Simulation summary

1. wurtzite BP (P63mc): GFN1-xTB (tight binding) E − E$_{ZB}$ 18.72 meV atom⁻¹
2. hexagonal SiC (P6$_3$/mmc): GFN1-xTB (tight binding) E − E$_{ZB}$ 868.1 meV atom⁻¹
3. wurtzite ZnS (P63mc), started as wurtzite: DFT-PBEsol E − E$_{ZB}$ 2.76 meV atom⁻¹
4. ZnSe (Fm-3m): r2SCAN+rVV10 (remark: doubtful: it includes the strain energy of another functional's geometry) E − E$_{ZB}$ 288.2 meV atom⁻¹